DFT results

Q: What does r²SCAN+D4 give for La2AlInO6 [R-3]?
A: The volume of the conventional unit cell (hexagonal axes) is 370.8 Å³ and the number of atoms in the cell is 30.

Task: estimate the DFT (r2SCAN) result for InS [I4/mmm].
Answer: unit cell volume 232.5 Å³, number of atoms in the cell 8 and volume per atom 29.07 Å³